Q: What does r²SCAN with HSE06 band edges give for magnesium replacing aluminum in ordered Ga₁.₅Al₀.₅O₃ [P-1, #2] (in the growth that favours it most) (remark: further charges may be stable)?
A: The defect formation energy at mid-gap is 0.96 eV.

Task: estimate the DFT (r2SCAN) result for InRhTb₄ [F-43m, #216].
Answer: second-order elastic constant C11 109 GPa, second-order elastic constant C12 43.7 GPa and second-order elastic constant C44 32.5 GPa

Q: What does hybrid DFT (HSE06) give for chalcopyrite zinc tin arsenide?
A: The calculated smallest valence-to-conduction band gap at the same k-point is 0.703 eV.
In experiments on it, the band gap is 0.7 eV.

Task: estimate the PET-MAD-S 1.6 (machine-learned potential) result for Ga₄Ca₂Se₅S₃ [P1, #1].
Answer: polycrystalline shear modulus in the Voigt-Reuss-Hill approximation 21.17 GPa, VRH-averaged elastic modulus E 53.64 GPa, ω_max(Γ) of the simulation cell 367.0 cm⁻¹, mixing energy relative to CaGa₂S₄ and CaGa₂Se₄ in the Cccm structure 7.131 meV per atom, polycrystalline Poisson's ratio ν (Hill average) 0.267 and polycrystalline longitudinal sound velocity 4.001 km/s